First-principles data

According to r²SCAN, CaGaAlS₄ [Cmcm] has a computed E_g (direct) of 2.11 eV.

According to HSE06, Cs2ErInBr4Cl2 [P21/c] (remark: 4f levels left out) has a computed E_g (direct) of 4.07 eV and a computed band gap including spin-orbit coupling of 3.95 eV.

At the HSE06 level, C₁₇H₁₃ClO₆ [P1̄] shows a computed E_g (direct) of 4.96 eV and a computed band gap including spin-orbit coupling of 4.94 eV.

At the HSE06 level, LiMnIO₆ [P312] shows a computed E_g (direct) of 4.18 eV and a computed band gap including spin-orbit coupling of 3.95 eV.